[r2SCAN] La4FeGe in P-1: E_above_hull = 118 meV atom⁻¹, atomization energy per atom = 4.31 eV atom⁻¹, ρ_calc = 6.34 g/cc